First-principles data

DFT (r2SCAN) predicts that AuIn4Sr [#63] has a conventional cell volume of 615.1 Å³ and a number of formula units Z of 4. DFT (r2SCAN) predicts that tetragonal BCr2 has a unit cell volume (Z = 4) of 110.8 Å³. HSE12s+SOC gives MgO6V2 [#12] a cell volume V of 233.9 Å³ and a number of atoms in the cell of 18. DFT (r2SCAN) gives GeTi [#225] a cell volume V (8 atoms) of 138.6 Å³ and a volume per atom of 17.32 Å³. r²SCAN+D4 gives BrCuTe2 [#14] a unit cell volume of 468.2 Å³ and a number of formula units Z of 4. PET-OMAD-S (machine-learned potential) predicts that AgBiBr6Rb2 [#123] has a volume of the conventional unit cell of 359.4 Å³, a number of formula units Z of 1 and a volume per atom of 35.94 Å³. DFT (PBEsol) predicts that KLi2Sb [#166] has a unit cell volume (hexagonal axes, Z = 3) of 321.9 Å³. rev-vdW-DF2 gives NbS3-I [#2] a volume of the conventional unit cell (Z = 4) of 304.1 Å³. hybrid DFT (HSE06) gives LaYO3 [R3] a volume of the unit cell (hexagonal axes) of 950.1 Å³, a number of atoms in the cell of 60 and a volume per atom of 15.83 Å³. DFT (r2SCAN) gives Ag8Pd3 [#12] a cell volume V of 363.9 Å³ and a number of formula units Z of 2. Stillinger-Weber (force field) gives CdS3Zn2 [#156] a volume of the unit cell of 128.1 Å³, a number of formula units Z of 1 and a volume per atom of 21.35 Å³. DFT (PBEsol) predicts that tetragonal O3PbTi [#99] has a cell volume V of 63.50 Å³ and a number of atoms in the cell of 5. DFT (PBEsol) predicts that In3MgSr [#119] has a unit cell volume of 272.3 Å³ and a number of formula units Z of 2. hybrid DFT (HSE06) gives CsLi2Sb [R-3m] a cell volume V (hexagonal axes) of 387.5 Å³, a number of formula units Z of 3 and a volume per atom of 32.29 Å³. mBEEF predicts that Be2BiGe2P3 [#5] has a conventional cell volume (16 atoms) of 311.0 Å³ and a volume per atom of 19.44 Å³. hybrid DFT (HSE06) gives WC-type CTa a cell volume V (2 atoms) of 22.82 Å³. HISS gives H5InRb2 [#107] a unit cell volume (Z = 2) of 326.2 Å³. PET-MAD-S 1.6 (machine-learned potential) gives BN6Sc4Y [#10] a unit cell volume of 135.2 Å³ and a number of formula units Z of 1. DFT-LDA predicts that MgSSb2Zn3 [#123] has a cell volume V of 160.7 Å³ and a number of atoms in the cell of 7. r²SCAN+D3(BJ) gives In2Sc3N5 [C2/m] a cell volume V of 235.1 Å³, a number of formula units Z of 2 and a volume per atom of 11.75 Å³. DFT (PBEsol) predicts that AlB7Sb8 [#44] has a volume of the conventional unit cell (Z = 2) of 651.1 Å³ and a volume per atom of 20.35 Å³. DFT (r2SCAN) gives AgAuGaY [#44] a unit cell volume (Z = 2) of 156.4 Å³ and a volume per atom of 19.55 Å³. DFT (r2SCAN) predicts that Ga4HfTi5 [#83] has a unit cell volume of 167.1 Å³, a number of formula units Z of 1 and a volume per atom of 16.71 Å³. r²SCAN+rVV10 predicts that As2CaMgRa [#36] has a unit cell volume of 578.2 Å³ and a number of atoms in the cell of 20. r²SCAN+SOC predicts that Ga2Se3 [#109] has a unit cell volume (Z = 4) of 563.3 Å³. SevenNet-0 (machine-learned potential) predicts that C2NOZr4 [#65] has a volume of the unit cell (Z = 2) of 204.6 Å³. EAM (force field) gives MoAl3 [P4/mmm] a volume of the unit cell (4 atoms) of 67.14 Å³ and a volume per atom of 16.79 Å³. PBE+D3(BJ) predicts that Ag3Al8Cu [#21] has a unit cell volume of 395.6 Å³, a number of formula units Z of 2 and a volume per atom of 16.48 Å³. DFT (r2SCAN) predicts that Ir2Si2Sm [#139] has a unit cell volume (Z = 2) of 170.8 Å³ and a volume per atom of 17.08 Å³. revTPSS gives BeMn3 [#223] a unit cell volume (8 atoms) of 77.36 Å³. PET-MAD-S 1.6 (machine-learned potential) predicts that Si3Ti2V [#38] has a cell volume V (Z = 2) of 166.4 Å³ and a volume per atom of 13.87 Å³. DFT (PBEsol) predicts that BiK4Rb2Sb [#38] has a conventional cell volume of 726.8 Å³ and a number of formula units Z of 2.